Simulation summary

Calculations on Hg$_{2}$Zn$_{3}$S$_{4}$Te [Imm2] with GGA-PBEsol yield a unit cell volume (20 atoms) of 463.4 Å³.
With r2SCAN+rVV10, we obtain for SnHfSe$_{4}$ [P2/m] a unit cell volume of 155.9 Å³ and a number of formula units Z of 1.
With r²SCAN, we obtain for Mg2AuP2 [R-3m] a cell volume (hexagonal axes) of 320.7 Å³, a number of atoms in the cell of 15 and a volume per atom of 21.38 Å³.
Calculations on Fe5Si [P-3m1] with GGA-PBEsol yield a cell volume of 64.23 Å³, a number of formula units Z of 1 and a volume per atom of 10.70 Å³.
Calculations on NiMg$_{2}$H$_{4}$ [I$\bar{4}$2m] with r²SCAN yield a volume of the conventional unit cell of 138.0 Å³, a number of atoms in the cell of 14 and a volume per atom of 9.860 Å³.
With GGA-PBEsol, we obtain for AuPt$_{2}$Sr$_{6}$ [P$\bar{3}$1m] a cell volume of 335.8 Å³ and a number of formula units Z of 1.
Calculations on Cd$_{4}$Mg$_{2}$Te$_{3}$Se$_{3}$ [P1] with r²SCAN yield a volume of the conventional unit cell (12 atoms) of 373.9 Å³ and a volume per atom of 31.16 Å³.
With r²SCAN, we obtain for Zr$_{3}$C$_{2}$Te [R$\bar{3}$m] a volume of the conventional unit cell (hexagonal axes) of 645.8 Å³ and a number of formula units Z of 6.
Calculations on In$_{5}$NAs$_{4}$ [Imm2] with HSE yield a volume of the unit cell (20 atoms) of 506.1 Å³.
Calculations on CaSr$_{2}$O$_{3}$ [P$\bar{3}$m1] with r²SCAN yield a volume of the unit cell of 96.05 Å³ and a number of formula units Z of 1.
Calculations on HgCd$_{2}$MgTe$_{4}$ [P3m1] with r²SCAN yield a unit cell volume (8 atoms) of 279.9 Å³.
Calculations on orthorhombic TbNiGa2 [Cmmm] with GGA-PBE yield a volume of the conventional unit cell of 293.3 Å³ and a number of atoms in the cell of 16.